We ran r2SCAN on BiFeIrO$_6$ (P-31c) and found that its net magnetization is 0.11 T and its spin polarisation P(E$_F$) is -96 %. When a neutral Se-on-Au antisite defect (SeAu) in K$_3$AuSe$_2$ (R-3c) (24-atom cell) is calculated with LDA, the net spin magnetisation per cell is 1 μ_B and the highest spin magnetic moment among all atomic sites is 0.328 μ_B. When VCrPt$_2$ (P4/mmm) (3 + 3 superlattice) is calculated with PBEsol, the calculated band-gap energy is 0.00 eV. We ran r2SCAN on Y$_2$NbIr$_4$Ga$_3$ (P-4m2) and found that its ε$_2$^inter(3 eV) is 14 and its ε$_2$^inter(5 eV) is 9.7. When Sr$_2$InTaO$_6$ (C2/m) is calculated with r2SCAN, the Pugh's ratio B/G is 2.25, the longitudinal wave speed c$_L$ is 6.07 km s⁻¹, the transverse speed of sound is 3.21 km s⁻¹, the average speed of sound is 3.58 km s⁻¹, the Debye temperature is 449 K and the minimum lattice thermal conductivity is 1.2 W/m·K. We ran r²SCAN with HSE06 band edges on a substitutional Fe impurity at the Sc site (FeSc) in Sr$_6$Sc$_2$Al$_4$O$_{15}$ (C2) and found that its E$_{CBM}$ - E(2+/+) is 5.28 eV, its E(+/0) - E$_{VBM}$ is 1.12 eV, its donor ionization energy (+/0) is 4.66 eV, its acceptor ionization energy (0/−) is 3.59 eV and its E$_{CBM}$ - E(0/−) is 2.19 eV. We ran r2SCAN on Sr$_3$P$_{14}$ (P2$_1$/c) and found that its electronic contribution to the dielectric constant from r2SCAN is 7.12. We ran r²SCAN+U on Cs$_2$UOI$_5$ (I4mm) and found that its E(VB) − E(VB−1) in the spin channel of the valence-band maximum is 0.00 eV. When the (010) surface of Mn2Pt5Ga (Pbam) is calculated with r2SCAN, the work function φ is 4.90 eV. When cobalt perchlorate (Co(ClO$_4$)$_2$) (R-3) is calculated with r²SCAN+rVV10, the main component V$_{zz}$ of the EFG tensor at Co is 9.42 ×10²¹ V/m², the η$_Q$(Co) is 0.00, the size of the Co NMR quadrupolar coupling C$_Q$ is 95.7 MHz, the max. NQR freq. (Co) is 20.5 MHz, the main component V$_{zz}$ of the EFG tensor at Cl is -3.16 ×10²¹ V/m² and the η$_Q$(Cl) is 0.00. When NASICON-type Na$_4$Hf$_2$Ge$_3$O$_{12}$ is calculated with r2SCAN, the Pugh's ratio B/G is 1.81, the longitudinal wave speed c$_L$ is 5.88 km s⁻¹, the transverse speed of sound is 3.32 km s⁻¹, the average speed of sound is 3.69 km s⁻¹, the Debye temperature is 459 K and the minimum lattice thermal conductivity is 1.2 W/m·K. When carbon diselenide (CSe$_2$) (P4$_2$/mnm) (at 1.5 GPa) is calculated with r²SCAN-L, the calculated lowest direct bandgap is 2.049 eV.